First-principles data

1. K2Mo2O5(C2O4)2·2H2O (P21/c): r2SCAN+U+rVV10 theoretical band gap 3.11 eV